Calculated properties

Cr2C (dichromium carbide) (Pnnm, #58)
functional: r2SCAN
total spin moment per formula unit: 0.00 μB

Cs2ZnSb2Te5 (P21/m)
functional: HSEsol
total magnetization: 0.00 μB per formula unit

Ba2SbI (R-3m, #166)
functional: r2SCAN+rVV10
net moment per formula unit: 0.00 μB

Fe3Pd3Pt2 (Pmmm, #47)
functional: PBEsol
magnetic moment: 10.75 μB/formula unit

Tl2VO4(AsO4) (I-4, #82)
functional: r2SCAN+rVV10
magnetic moment: 0.00 μB per formula unit

LuBi2FeO6 (R3)
functional: rSCAN
remark: another spin order may be lower
net moment: 5.0 μB/formula unit

γ′-Pt3Al
functional: r2SCAN
total magnetization: 0.00 μB per formula unit

Cs2NbSF5 (I4mm, #107)
functional: r2SCANh
total magnetization: 0.00 μB per formula unit

ZrNiCuSn (F-43m, #216)
functional: r2SCAN
net magnetic moment: 0.00 μB per formula unit

RbPt2B2 (Fddd)
functional: r2SCAN
net moment: 0.00 μB/formula unit

Ni4Au (C2/m, #12)
functional: PBEsol
remark: another spin order may be lower
net magnetic moment: 2.44 μB/formula unit

LuHTe (P-6m2)
functional: PBE
net magnetic moment: 0.00 μB per formula unit

TlAg3O3 (I4_132, #214)
functional: r2SCAN
net magnetic moment: 0.00 μB per formula unit

CdMnZnS3 (Imm2, #44)
functional: PBEsol
total spin moment per formula unit: 0.00 μB

AgSiP (R3m)
functional: r2SCAN+rVV10
net moment: 0.00 μB/formula unit

La2FeRhTe6 (P2/c, #13)
functional: r2SCAN+rVV10
total magnetic moment per formula unit: 0.00 μB

BiVTeO6 (P-421m)
functional: r2SCAN
total magnetization: 0.00 μB per formula unit

MgTa2S4 (Pnnm, #58)
functional: r2SCAN
total magnetic moment: 0.00 μB/formula unit

Sr3Nb3Mo4Se14F3 (P-6, #174)
functional: r2SCAN
total spin moment: 0.00 μB per formula unit

CoAl4Ni2Cu (P4mm, #99)
functional: HSE06
remark: another spin order may be lower
total spin moment: 1.06 μB/formula unit

Pd3V2F12 (R-3, #148)
functional: r2SCAN+U
net moment per formula unit: 2.00 μB

LuCoAl5 (P4/mmm, #123)
functional: r2SCAN
total spin moment: 0.00 μB per formula unit

MnIr5 (Cmmm, #65)
functional: r2SCAN
total magnetic moment per formula unit: 2.10 μB

Y2Zr4C3N3 (P3m1, #156)
functional: r2SCAN
M_tot per f.u.: 0.00 μB